Bi6IrO12 (R-3, rhombohedral), neutral missing O atom (v_O) by r²SCAN → net magnetic moment of the vacancy supercell relative to the pristine supercell 2 μB
LaFe2AsN (Cmcm, orthorhombic), neutral missing N atom (v_N) by r²SCAN → net magnetic moment of the vacancy supercell relative to the pristine supercell 0.00 μB
Ti6BN3 (P21/m, monoclinic), neutral missing N atom (v_N) by r²SCAN → net magnetic moment of the vacancy supercell relative to the pristine supercell 0.00 μB
Cs4Cd6OS7 (P1, triclinic), neutral missing Cd atom (v_Cd) by r²SCANh → net magnetic moment of the vacancy supercell relative to the pristine supercell 0.00 μB
Na3BN2 (P21/c, monoclinic), neutral missing B atom (v_B) by r²SCAN → net magnetic moment of the vacancy supercell relative to the pristine supercell 1 μB